{"formula": "SnTiZr", "sg": "No. 129", "xc": "DFT (r2SCAN)", "cell volume V [Å³]": 126.7, "number of atoms in the cell": 6}
{"formula": "LiSi8Y7", "sg": "No. 59", "xc": "DFT (r2SCAN)", "cell volume V [Å³]": 684.5, "number of formula units Z": 2}